First-principles data

1. intermetallic Hf3V8Al (R3m): r2SCAN meta-GGA total m_s (with SOC) 0.89 μB per formula unit
2. U2(PO4)3 (Cc): r²SCAN+U total m_s (with SOC) 2.82 μB per formula unit
3. yttrium hafnium germanide (Y2Hf3Ge4) (P41212): r2SCAN meta-GGA total m_s (with SOC) 0.39 μB per formula unit
4. intermetallic Sc4PtAl (F-43m): r2SCAN meta-GGA total m_s (with SOC) 0.72 μB per formula unit
5. La5Pt2In4 (Pbam): r2SCAN meta-GGA total m_s (with SOC) 0.32 μB per formula unit
6. intermetallic Rh9PdPt2 (P4/mmm): r2SCAN meta-GGA total m_s (with SOC) 0.15 μB per formula unit
7. intermetallic Sc6PdBi2 (P-62m): r2SCAN meta-GGA total m_s (with SOC) 4.53 μB per formula unit
8. yttrium rhodium telluride (Y6RhTe2) (P-62m): r²SCAN+rVV10 total m_s (with SOC) 0.93 μB per formula unit
9. intermetallic V2Ni4Pt3 (P-1): r2SCAN meta-GGA total m_s (with SOC) 0.83 μB per formula unit
10. intermetallic Ti5WPd4 (P4/mmm): r2SCAN meta-GGA total m_s (with SOC) 1.30 μB per formula unit
11. silver mercury chloride (Ag3Hg2Cl8) (C2/m): r²SCAN+rVV10 total m_s (with SOC) 0.40 μB per formula unit
12. intermetallic La5Ir2 (C2/c): r2SCAN meta-GGA total m_s (with SOC) 0.37 μB per formula unit